Computed values

According to r²SCAN, Be₂Cd₂STe₃ (Pmm2, no. 25) has a unit cell volume of 208.7 Å³ and a number of formula units Z of 1.

According to r²SCAN, PbSnO3 (R3c) has a unit cell volume (hexagonal axes) of 410.6 Å³ and a number of atoms in the cell of 30.

At the r²SCAN level, ScRh₂Ir (Cmmm, no. 65) shows a unit cell volume of 118.6 Å³ and a number of formula units Z of 2.

At the GGA-PBEsol level, GaAl₂As₃ (I4̄m2, no. 119) shows a unit cell volume of 274.4 Å³ and a number of atoms in the cell of 12.

At the PBE+D3(BJ) level, W₂Mo₂S₇Te (P3m1, no. 156) shows a unit cell volume of 217.1 Å³, a number of formula units Z of 1 and a volume per atom of 18.09 Å³.

At the r²SCAN level, Ti₃Co₃RuAl (C222₁, no. 20) shows a unit cell volume (32 atoms) of 422.8 Å³ and a volume per atom of 13.21 Å³.

According to r²SCAN, Ba₂WO₄ (I4/mmm, no. 139) has a unit cell volume of 219.5 Å³ and a number of formula units Z of 2.

According to r2SCANh, α-strontium aluminate has a unit cell volume of 380.8 Å³ and a number of atoms in the cell of 28.

At the GGA-PBE level, Al₅GaP₆ (P31m, no. 157) shows a unit cell volume of 250.6 Å³ and a number of formula units Z of 1.

According to r²SCAN, LaV2Ir2 (I4/mmm) has a unit cell volume of 189.5 Å³ and a number of formula units Z of 2.

At the vdW-DF3-opt2 level, HfAg (P4/nmm, no. 129) shows a unit cell volume of 76.40 Å³ and a number of formula units Z of 2.

At the GGA-PBEsol level, Hf₃Ru₃As₂P (P6̄, no. 174) shows a unit cell volume (9 atoms) of 139.5 Å³ and a volume per atom of 15.49 Å³.

At the r²SCAN level, Al₅B₂P₂As₅ (R3m, no. 160) shows a unit cell volume (hexagonal axes, Z = 3) of 823.7 Å³ and a volume per atom of 19.61 Å³.

At the GGA-PBEsol level, InAgSSe (R3̄m, no. 166) shows a unit cell volume (hexagonal axes) of 537.1 Å³ and a number of formula units Z of 6.

According to HSE, TaNiGa₂ (P4/mmm, no. 123) has a unit cell volume of 57.11 Å³ and a number of formula units Z of 1.

According to GGA-PBEsol, In₂GaSb₂As (P3m1, no. 156) has a unit cell volume of 182.7 Å³ and a number of atoms in the cell of 6.

At the SevenNet-l3i5 (machine-learned potential) level, Sc2AuCu (Fm-3m) shows a unit cell volume of 298.3 Å³, a number of atoms in the cell of 16 and a volume per atom of 18.64 Å³.

At the Stillinger-Weber (force field) level, Cd₅Zn₅S₂Se₈ (Cm, no. 8) shows a unit cell volume (40 atoms) of 980.9 Å³.

According to r²SCAN, La₂(CN₂)₃ (R3̄c, no. 167) has a unit cell volume (hexagonal axes) of 1280 Å³, a number of formula units Z of 6 and a volume per atom of 19.39 Å³.

At the r²SCAN level, Ca₆In₂O (Fm3̄m, no. 225) shows a unit cell volume of 983.9 Å³ and a number of atoms in the cell of 36.

According to r²SCAN, Mg₂HfZrRh₄ (P4/mmm, no. 123) has a unit cell volume of 127.9 Å³ and a number of atoms in the cell of 8.

At the PET-OMat-S (machine-learned potential) level, TiGe (F4̄3m, no. 216) shows a unit cell volume of 199.9 Å³ and a number of formula units Z of 4.

According to r²SCAN, CdBeS₂ (I4̄2d, no. 122) has a unit cell volume (16 atoms) of 304.8 Å³ and a volume per atom of 19.05 Å³.

At the MACE-MPA-0 (machine-learned potential) level, WPd4Ag (Pmmm) shows a unit cell volume (6 atoms) of 94.22 Å³ and a volume per atom of 15.70 Å³.

At the GGA-PBE level, TiFe₂Co (Amm2, no. 38) shows a unit cell volume of 392.3 Å³, a number of atoms in the cell of 32 and a volume per atom of 12.26 Å³.

According to OFR2, SrPdAl3 (I4mm) has a unit cell volume (10 atoms) of 205.9 Å³.

According to HSE, fluorite-type yttrium dihydride has a unit cell volume of 139.8 Å³ and a number of formula units Z of 4.

According to r2SCAN0, monoclinic potassium ytterbium tungstate has a unit cell volume (48 atoms) of 611.0 Å³.

At the sX-LDA level, AlGaTeSe₄ (I4̄, no. 82) shows a unit cell volume (14 atoms) of 346.7 Å³.

According to r2SCAN50, cubic CdO2 (Pa-3) has a unit cell volume (Z = 4) of 144.3 Å³ and a volume per atom of 12.02 Å³.

According to MACE-MPA-0 (machine-learned potential), barium pyrophosphate (C2/m, no. 12) has a unit cell volume (Z = 2) of 380.8 Å³.

At the r²SCAN level, YSbO₄ (Cmmm, no. 65) shows a unit cell volume of 159.6 Å³ and a number of atoms in the cell of 12.